First-principles data

At the DFT-r2SCAN level, La$_2$FePt$_3$Si$_4$ (lanthanum iron platinum silicide) in P-4m2 shows a resistivity times mean free path along worst axis of 77.0 ×10⁻¹⁶ Ω m².

According to DFT-r2SCAN, the Mg-Ir-Sn compound Mg$_2$IrSn in P6$_3$/mmc has a resistivity times mean free path along worst axis of 37.0 ×10⁻¹⁶ Ω m².

According to DFT-r2SCAN, LaYNi$_2$Si$_4$ (lanthanum yttrium nickel silicide) in Amm2 has a resistivity times mean free path along worst axis of 23.8 ×10⁻¹⁶ Ω m².

According to DFT-r2SCAN, Pd$_5$InSe (palladium indium selenide) in P4/mmm has a resistivity times mean free path along worst axis of 19.3 ×10⁻¹⁶ Ω m².

At the DFT-r2SCAN level, Y$_3$Mg$_3$RhPdCu in P-6 shows a resistivity times mean free path along worst axis of 30.2 ×10⁻¹⁶ Ω m².

According to DFT-r2SCAN, BaMg2Ag2Ga2 in R-3m has a resistivity times mean free path along worst axis of 28.0 ×10⁻¹⁶ Ω m².

According to DFT-r2SCAN, EuPd$_2$As$_2$ (europium palladium arsenide) in I4/mmm has a resistivity times mean free path along worst axis of 18.5 ×10⁻¹⁶ Ω m².

According to r²SCAN+rVV10, SrAgSb$_2$ (strontium silver antimonide) in P4/nmm has a resistivity times mean free path along worst axis of 37.4 ×10⁻¹⁶ Ω m².

According to DFT-r2SCAN, the Sc-Al-Sn compound Sc$_2$AlSn$_2$ in Immm has a resistivity times mean free path along worst axis of 29.0 ×10⁻¹⁶ Ω m².

According to DFT-r2SCAN, the Rh-Zn-Ga compound Rh$_5$ZnGa$_4$ in P4/mmm has a resistivity times mean free path along worst axis of 23.5 ×10⁻¹⁶ Ω m².

According to DFT-r2SCAN, the Sr-Mg-Pt compound SrMg$_4$Pt in Pmma has a resistivity times mean free path along worst axis of 24.1 ×10⁻¹⁶ Ω m².

According to DFT-r2SCAN, Ni2Rh2Ir5 in C2/m has a resistivity times mean free path along worst axis of 14.2 ×10⁻¹⁶ Ω m².

According to r²SCAN+rVV10, the Ba-Co-Sn compound BaCoSn in P4/nmm has a resistivity times mean free path along worst axis of 107 ×10⁻¹⁶ Ω m².

At the DFT-r2SCAN level, ScPd2Cu3 in C2/c shows a resistivity times mean free path along worst axis of 20.7 ×10⁻¹⁶ Ω m².

At the DFT-r2SCAN level, Hf$_2$V$_4$Cu$_3$C$_3$ (hafnium vanadium copper carbide) in C2/c shows a resistivity times mean free path along worst axis of 18.9 ×10⁻¹⁶ Ω m².

At the DFT-r2SCAN level, the Y-Mg-Ir compound YMgIr in Pnma shows a resistivity times mean free path along worst axis of 24.7 ×10⁻¹⁶ Ω m².

At the r²SCAN+rVV10 level, the Ba-Y-Bi compound BaY$_5$Bi$_6$ in C2/m shows a resistivity times mean free path along worst axis of 46.6 ×10⁻¹⁶ Ω m².

At the DFT-r2SCAN level, TiNb4Sn in Cmmm shows a resistivity times mean free path along worst axis of 21.9 ×10⁻¹⁶ Ω m².

According to r²SCAN+rVV10, LaSnSb$_2$ (lanthanum tin antimonide) in C222$_1$ has a resistivity times mean free path along worst axis of 73.6 ×10⁻¹⁶ Ω m².

According to DFT-r2SCAN, ScTi3Pd12 in P4/mmm has a resistivity times mean free path along worst axis of 50.2 ×10⁻¹⁶ Ω m².

According to DFT-r2SCAN, Y$_6$AgS$_5$ (yttrium silver sulfide) in C2/m has a resistivity times mean free path along worst axis of 35.6 ×10⁻¹⁶ Ω m².

At the DFT-r2SCAN level, Ba3CaMg8 in R3m shows a resistivity times mean free path along worst axis of 25.0 ×10⁻¹⁶ Ω m².

According to DFT-r2SCAN, the Y-Mg-Rh compound Y$_3$MgRh$_2$ in P4/mmm has a resistivity times mean free path along worst axis of 18.1 ×10⁻¹⁶ Ω m².

At the DFT-r2SCAN level, Sr$_3$Ce$_2$PaN$_6$ (strontium cerium protactinium nitride) in C2/m shows a resistivity times mean free path along worst axis of 105 ×10⁻¹⁶ Ω m² and a spin polarisation of current of 96 %.

According to DFT-r2SCAN, Li$_2$Ac$_3$OsO$_9$ (lithium actinium osmium oxide) in P-3m1 has a resistivity times mean free path along worst axis of 156 ×10⁻¹⁶ Ω m² and a spin polarisation of current of 100 %.

At the r²SCAN+rVV10 level, SrLa$_2$Se$_3$ (strontium lanthanum selenide) in Immm shows a resistivity times mean free path along worst axis of 24.8 ×10⁻¹⁶ Ω m².

According to DFT-r2SCAN, the Zr-Co-Au compound Zr$_5$Co$_2$Au$_2$ in Cmce has a resistivity times mean free path along worst axis of 36.1 ×10⁻¹⁶ Ω m².

According to r²SCAN+rVV10, the Ca-Mg-Bi compound CaMgBi$_2$ in P4/nmm has a resistivity times mean free path along worst axis of 314 ×10⁻¹⁶ Ω m².

At the DFT-r2SCAN level, LaNbMnGe$_2$ (lanthanum niobium manganese germanide) in I-4m2 shows a resistivity times mean free path along worst axis of 31.2 ×10⁻¹⁶ Ω m² and a spin polarisation of current of -31 %.

At the DFT-r2SCAN level, Dy$_2$Ni$_{12}$As$_7$ (dysprosium nickel arsenide) in P-6 shows a resistivity times mean free path along worst axis of 51.3 ×10⁻¹⁶ Ω m².

According to DFT-r2SCAN, Sc$_4$BS$_3$ in Cmmm has a resistivity times mean free path along worst axis of 24.3 ×10⁻¹⁶ Ω m².

According to DFT-r2SCAN, the Y-Ir-In compound YIrIn in P-62m has a resistivity times mean free path along worst axis of 30.3 ×10⁻¹⁶ Ω m².